Simulation summary

We ran PET-OMat-S (machine-learned potential) on tetragonal Mn4Al [I4/m, No. 87] and found that its volume of the unit cell is 112.7 Å³ and its number of formula units Z is 2.

When monoclinic NaSr2LaSe4 [P2/m, No. 10] is calculated with PBEsol+D3, the volume of the conventional unit cell (Z = 1) is 224.1 Å³ and the volume per atom is 28.02 Å³.

We ran r²SCAN on monoclinic Ba5Bi2O10 [Cc, No. 9] and found that its volume of the conventional unit cell (Z = 4) is 1255 Å³ and its volume per atom is 18.46 Å³.

We ran r²SCAN on orthorhombic Bi2GeO5 [Cmc2_1, No. 36] and found that its unit cell volume (Z = 4) is 468.8 Å³ and its volume per atom is 14.65 Å³.

When SrCoPO2 [P4/mmm] is calculated with PBEsol, the conventional cell volume (Z = 1) is 68.43 Å³ and the volume per atom is 13.69 Å³.

We ran r2SCAN+rVV10 on tetragonal RbKLi2Te2 [P4mm, No. 99] and found that its unit-cell volume is 184.4 Å³ and its number of formula units Z is 1.

We ran OFR2 on L10 FePd [P4/mmm] and found that its unit cell volume (2 atoms) is 26.72 Å³.

When Ti2WO [P4/nmm] is calculated with r²SCAN, the conventional cell volume is 104.0 Å³ and the number of formula units Z is 2.